Computed values

* Mn₂Zn₄As₂Te₃ [I4̄m2, no. 119]: r²SCAN+rVV10 unit-cell volume 534.2 Å³, number of atoms in the cell 22
* Li₂Zn₃P₂H₂ [P2₁2₁2₁, no. 19]: DFT (r2SCAN) unit-cell volume 509.0 Å³, number of formula units Z 4, volume per atom 14.14 Å³